{"formula": "monoclinic nickel tin phosphide (Ni3SnP6)", "sg": "C2/c, #15", "xc": "a learned potential, which relaxed it where DFT didn't", "volume, as a learned potential alone relaxes it [Å³ per atom]": 16.57, "formation energy, as a learned potential alone relaxes it [eV per atom]": -0.312, "energy above rivals, as a learned potential alone relaxes it [meV per atom]": 77}
{"formula": "monoclinic rubidium copper tin oxide (Rb3CuSnO5)", "sg": "C2/m, #12", "xc": "a learned potential, which relaxed it where DFT didn't", "volume, as a learned potential alone relaxes it [Å³ per atom]": 18.86, "formation energy, as a learned potential alone relaxes it [eV per atom]": -1.517, "energy above rivals, as a learned potential alone relaxes it [meV per atom]": 42}
{"formula": "K3Be2P2F", "sg": "I4/mmm", "xc": "a learned potential, which relaxed it where DFT didn't", "volume, as a learned potential alone relaxes it [Å³ per atom]": 19.50, "formation energy, as a learned potential alone relaxes it [eV per atom]": -1.080, "energy above rivals, as a learned potential alone relaxes it [meV per atom]": 74}
{"formula": "monoclinic lithium manganese iron fluoride (LiMn2FeF8)", "sg": "P2, #3", "xc": "the learned potential PET-OMATPES, at its own relaxed structure and not DFT's", "volume, as a learned potential alone relaxes it [Å³ per atom]": 11.60, "formation energy, as a learned potential alone relaxes it [eV per atom]": -2.872, "energy above rivals, as a learned potential alone relaxes it [meV per atom]": 5}
{"formula": "monoclinic sodium ruthenium tantalum oxide (Na2RuTaO6)", "sg": "P21/c, #14", "xc": "a learned potential, which relaxed it where DFT didn't", "volume, as a learned potential alone relaxes it [Å³ per atom]": 11.14, "formation energy, as a learned potential alone relaxes it [eV per atom]": -2.057, "energy above rivals, as a learned potential alone relaxes it [meV per atom]": 34}
{"formula": "tetragonal lithium magnesium nickel germanide (LiMg4Ni2Ge)", "sg": "I4/mcm, #140", "xc": "a learned potential, which relaxed it where DFT didn't", "volume, as a learned potential alone relaxes it [Å³ per atom]": 17.13, "formation energy, as a learned potential alone relaxes it [eV per atom]": -0.123, "energy above rivals, as a learned potential alone relaxes it [meV per atom]": 145}